Q: What does PET-OMat-S (machine-learned potential) give for SnInCuSe₄ (I4̄, tetragonal)?
A: The frequency of the lowest Γ-point optical mode (negative values denote imaginary frequencies) is 57.69 cm⁻¹, the directionally averaged lattice thermal conductivity κL at 300 K is 3.412 W/m·K, the lattice contribution to the thermal conductivity normal to the c axis at 300 K is 2.854 W/m·K, the κL along the c axis at 300 K is 4.528 W/m·K and the mean κ_lat of the monoisotopic crystal at T = 300 K is 3.459 W/m·K.

Q: What does DFT (PBEsol) give for HgRb₂SiSe₄ (I4̄2m, tetragonal)?
A: The frequency of the lowest Γ-point optical mode (negative values denote imaginary frequencies) is 35.96 cm⁻¹, the average high-frequency dielectric constant is 5.684 and the direction-averaged n(0) is 2.384.